First-principles data

compound & space group & method & result \\
\hline
Ti2CrCu & P4/mmm & r2SCAN & net magnetic moment 0.89 μB per formula unit \\
Fe3Zn4 & P63/m & r2SCAN & magnetic moment per formula unit 7.80 μB \\